{"compound": "C8H14N2O2", "space_group": "P-1", "method": "r2SCAN+rVV10", "energy above hull [meV/atom]": 198, "cohesive energy [eV/atom]": 4.43, "density [g/cm³]": 1.37}
{"compound": "Rb2CaNiBr6", "space_group": "Fm-3m", "method": "r2SCAN+U+rVV10", "energy above hull [meV/atom]": 46, "density [g/cm³]": 4.02}